{"formula": "Th2TaVN6", "sg": "#14", "xc": "r2SCAN", "field gradient Vzz (Th) [×10²¹ V/m²]": -25.9, "field gradient's asymmetry (Th)": 0.76, "quadrupole coupling size (Th) [MHz]": 1949, "highest NQR line (Th) [MHz]": 536, "field gradient Vzz (Ta) [×10²¹ V/m²]": 7.33, "field gradient's asymmetry (Ta)": 0.71}
{"formula": "La2Cu3Si3", "sg": "Amm2", "xc": "r2SCAN", "states at the Fermi level [per eV per atom]": 0.35}
{"formula": "CuAlGeSiP4", "sg": "#7", "xc": "r2SCAN", "shear modulus [GPa]": 59, "Young's modulus [GPa]": 147}
{"formula": "C12H17KO", "sg": "#4", "xc": "r2SCAN+rVV10", "distance to the next valence band [eV]": 0.24}
{"formula": "Sr3Ce2ZrAs6", "sg": "C2/m", "xc": "r2SCAN+rVV10", "field gradient Vzz (Zr) [×10²¹ V/m²]": 0.30, "field gradient's asymmetry (Zr)": 0.14, "quadrupole coupling size (Zr) [MHz]": 1.27, "highest NQR line (Zr) [MHz]": 0.380}
{"formula": "Ti5NiZn4", "sg": "P4/mmm", "xc": "r2SCAN", "formation energy [eV per atom]": -0.26}
{"formula": "BaAgP", "sg": "P63/mmc", "case": "(0001) surface, ending in half a plane of Ba over AgP", "xc": "r2SCAN+rVV10", "remark": "The ionisation energy lies outside the usual range, so it may be wrong", "surface energy [J/m²]": 1.01}
{"formula": "Pd7SnSb2Te2", "sg": "I4/mmm", "xc": "r2SCAN", "volume [Å³ per atom]": 20.6}
{"formula": "CuTa2O6", "sg": "#47", "xc": "HSE06", "sizes of the largest moments within atomic spheres (Cu) [μB]": 0.75}
{"formula": "Cd12Zn3GeSe16", "sg": "#217", "xc": "r2SCAN+rVV10", "density [g/cm³]": 5.47, "energy above competing phases [meV/atom]": 36, "cohesive energy [eV/atom]": 2.81}
{"formula": "Fe5Ir3", "sg": "Cmmm", "xc": "r2SCAN", "volume [Å³ per atom]": 13.2}
{"formula": "spinel ZnRh2O4", "case": "small electron polaron", "xc": "r2SCAN", "remark": "no self-trapped carrier was found", "trapping energy [eV]": 0.00}